formula  space group  functional  result
monoclinic ScGaO3  C2/m  DFT (PBEsol)  cell volume 219.8 Å³; number of formula units Z 4
LiMg2Rh  Fm-3m  r2SCAN meta-GGA  cell volume (Z = 4) 255.0 Å³; volume per atom 15.94 Å³
tetragonal Nb3WMo4  P4/mmm  MACE-MPA-0 (machine-learned potential)  cell volume 133.1 Å³; number of atoms in the cell 8
orthorhombic Mg2ZnO3  Cmc2_1  rigid-ion Morse (force field)  cell volume 286.1 Å³; number of formula units Z 4; volume per atom 11.92 Å³
hexagonal calcium arsenide  P6_3/mmc  r2SCAN meta-GGA  cell volume (Z = 2) 330.0 Å³
BP  Fm-3m  WC  cell volume 79.65 Å³; number of atoms in the cell 8; volume per atom 9.956 Å³
BaScGeF  P4/nmm  r2SCAN meta-GGA  cell volume 202.7 Å³; number of formula units Z 2; volume per atom 25.34 Å³
orthorhombic LiBaYTe3  Cmcm  r²SCAN+rVV10  cell volume 767.5 Å³; number of atoms in the cell 24
Cu2ZrS3  P21/m  r²SCAN+D3(BJ)  cell volume (Z = 2) 227.0 Å³
rhombohedral Cu15Sn16Br  R-3m  r²SCAN+rVV10  cell volume (hexagonal axes) 1837 Å³; number of atoms in the cell 96
orthorhombic Zr2NbSiO8  Cmmm  MACE-MPA-0 (machine-learned potential)  cell volume (Z = 2) 278.0 Å³
tetragonal Ni2PtAl3  P4/mmm  r2SCAN meta-GGA  cell volume (6 atoms) 75.78 Å³; volume per atom 12.63 Å³
LaNi2  P6/mmm  r2SCAN meta-GGA  cell volume 57.42 Å³; number of formula units Z 1; volume per atom 19.14 Å³
tetragonal Al2AsSb  P-4m2  MACE-MPA-0 (machine-learned potential)  cell volume 105.4 Å³; number of formula units Z 1; volume per atom 26.35 Å³
LaZn3Ga  I4mm  HISS+SOC  cell volume (Z = 2) 197.3 Å³
tetragonal Zr2GeSiO8  I-4  PW91  cell volume 250.7 Å³; number of formula units Z 2
trigonal In3AlSb3P  P3m1  DFT (PBEsol)  cell volume 246.8 Å³; number of formula units Z 1
hexagonal DyCuSi  P6_3/mmc  r2SCAN meta-GGA  cell volume (Z = 2) 110.3 Å³
rhombohedral HfZr2Ti2N5  R-3m  DFT (PBEsol)  cell volume (hexagonal axes) 321.8 Å³; number of atoms in the cell 30; volume per atom 10.73 Å³
cubic ZnCu3S4  P-43m  vdW-DF3-opt1  cell volume (Z = 1) 140.2 Å³
hexagonal ordered NbSe1.5Te0.5  P-6m2  rVV10  cell volume (12 atoms) 290.1 Å³
tetragonal Cs4Pd2Sn9  P4  DFT (PBE)  cell volume (Z = 1) 617.4 Å³; volume per atom 41.16 Å³
tetragonal MnHf2Te2  I4/mmm  r2SCAN meta-GGA  cell volume (10 atoms) 246.6 Å³
vacancy-ordered double perovskite cesium tellurium bromide  -  r2SCAN meta-GGA  cell volume 1358 Å³; number of formula units Z 4; volume per atom 37.71 Å³